Within rMS-RPBEl, the Sb(Bi) defect in tetragonal Bi1 La3 Sn4 (space group #140) (1 in 4) (remark: doubtful: it includes the strain energy of another functional's geometry) is found to have an energy of substitution of -0.48 eV.
Within OFR2, the P(Te) defect in tetragonal Bi1 In4 Te2 (space group #141) (1 in 8) is found to have an energy of substitution of 0.66 eV.
Within DFT-PBEsol, the Ni(Si) defect (9-fold site) in orthorhombic Si3 Ta5 (space group #69) (1 in 12) (remark: doubtful) is found to have an energy of substitution of 0.67 eV.
The Ga(B) defect (site 1 of 3) in tetragonal B12 Ba1 Y1 (space group #123) (1 in 24) was studied in AM05 (remark: doubtful: it includes the strain energy of another functional's geometry), where its energy of substitution equals 2.50 eV.
Within r2SCAN+rVV10, the Ru(Ir) defect (13-fold site) in tetragonal B1 Ir6 Ti2 (space group #123) (1 in 24) (remark: doubtful: it includes the strain energy of another functional's geometry) is found to have an energy of substitution of 0.19 eV.
Within SevenNet-l3i5 (machine-learned potential), Ca substituting for Y (next to 1 Sc, 8 Y and 4 Zn) in Y2ScZn (space group P4mm) (1 in 16) is found to have an energy of substitution of 0.30 eV.
The Cd(W) defect in orthorhombic Pt2 W1 (space group #71) (1 in 9) was studied in r2SCAN+SOC (remark: doubtful: it includes the strain energy of another functional's geometry), where its energy of substitution equals 1.00 eV.
Within SevenNet-l3i5 (machine-learned potential), the Se(S) defect in rhombohedral Ba1 Mg1 O8 S2 (space group #148) (1 in 8) is found to have an energy of substitution of 3.39 eV.
Within DFT-r2SCAN, the Si(P) defect (site 1 of 4) in orthorhombic ordered AlP₀.₆₂₅Sb₀.₃₇₅ (space group #38) (1 in 20) is found to have an energy of substitution of 2.12 eV.
Within DFT (LDA), the Zn(Si) defect in tetragonal Al1 Na1 Si1 (space group #129) (1 in 8) is found to have an energy of substitution of 0.65 eV.
Within DFT-r2SCAN, the Pb(Al) defect (6-fold site) in monoclinic Al1 Ga1 Mg1 O4 (space group #8) (1 in 8) is found to have an energy of substitution of 7.70 eV.
Within vdW-DF3-opt2, the Li(Au) defect in rhombohedral Au1 Co2 Si4 (space group #166) (1 in 4) (remark: doubtful: it includes the strain energy of another functional's geometry) is found to have an energy of substitution of 0.25 eV.
Within DFT-r2SCAN, Sb substituting for Cd in CdSe (space group Fm-3m) (1 in 16) is found to have an energy of substitution of 0.76 eV.
Bi substituting for Sn (site 3 of 3) in AuCu7Sn8 (space group P2/m) (1 in 16) was studied in SOGGA (remark: doubtful: it includes the strain energy of another functional's geometry), where its energy of substitution equals 0.46 eV.
The Cd(Ag) defect in monoclinic Ag1 O8 P3 (space group #12) (1 in 4) was studied in DFT-HSE06, where its energy of substitution equals 0.54 eV.
Within MACE-MPA-0 (machine-learned potential), V substituting for Mo in Mo2GaC MAX phase (space group P63/mmc) (1 in 16) is found to have an energy of substitution of -0.88 eV.
The Au(Pt) defect (site 2 of 3) in monoclinic Pt3 Sr1 (space group #12) (1 in 27) was studied in SevenNet-0 (machine-learned potential), where its energy of substitution equals 0.07 eV.
Within PET-OMat-S (machine-learned potential), the Pd(Ru) defect in hexagonal B3 Ru2 (space group #194) (1 in 16) is found to have an energy of substitution of 1.87 eV.
The Ag(Sn) defect (6-fold site) in trigonal As2 Se6 Sn3 (space group #147) (1 in 9) was studied in MS-PBEl (remark: doubtful: it includes the strain energy of another functional's geometry), where its energy of substitution equals 0.61 eV.
Within r2SCAN+rVV10, the Mg(Mn) defect (next to 6 Al and 6 Mn) in rhombohedral Mn₅Al₈ (1 in 10) (remark: doubtful: it includes the strain energy of another functional's geometry) is found to have an energy of substitution of 0.86 eV.
The Nb(In) defect in D019 Ti₃In (1 in 6) was studied in DFT-HSE06, where its energy of substitution equals 1.10 eV.
Within SCAN+rVV10, the Hg(Ga) defect in MAX-phase V₂GaC (1 in 8) (remark: doubtful: it includes the strain energy of another functional's geometry) is found to have an energy of substitution of 1.13 eV.
The Pb(In) defect in tetragonal Ag2 Au1 In1 (space group #123) (1 in 8) was studied in DFT-r2SCAN, where its energy of substitution equals 0.66 eV.
Ca substituting for Cu in Cu2Al3 (space group P-3m1) (1 in 12) was studied in DFT (LDA) (remark: doubtful: it includes the strain energy of another functional's geometry), where its energy of substitution equals 1.41 eV.
Within DFT (LDA), the Nb(Pb) defect in β-PbO₂ (space group #136) (1 in 8) is found to have an energy of substitution of -7.17 eV.
Li substituting for Au (12-fold site) in Au4AgCu2 (space group Pbam) (1 in 16) was studied in SevenNet-0 (machine-learned potential), where its energy of substitution equals -0.97 eV.
Ga substituting for In in YScInAl (space group P4mm) (1 in 8) was studied in r2SCAN+SOC (remark: doubtful: it includes the strain energy of another functional's geometry), where its energy of substitution equals -0.08 eV.
Sb substituting for P (site 2 of 2) in ZrP (space group R3m) (1 in 14) was studied in r2SCAN+SOC, where its energy of substitution equals 2.75 eV.
The Zr(Bi) defect in rhombohedral Bi2 Ge1 Te4 (space group #166) (1 in 8) was studied in r2SCAN+SOC (remark: doubtful: it includes the strain energy of another functional's geometry), where its energy of substitution equals -2.02 eV.
Within mBEEF, W substituting for Zr (8-fold site) in Zr5MnSb3 (space group P63/mcm) (1 in 20) (remark: doubtful: it includes the strain energy of another functional's geometry) is found to have an energy of substitution of 2.62 eV.
Within DFT-HSE06, Cr substituting for Ta in 1T-TaS2 (space group P-3m1) (1 in 9) (remark: doubtful: it includes the strain energy of another functional's geometry) is found to have an energy of substitution of 0.62 eV.
The Bi(Cd) defect in chalcopyrite CdGeAs₂ (space group #122) (1 in 8) was studied in WC (remark: doubtful: it includes the strain energy of another functional's geometry), where its energy of substitution equals 1.55 eV.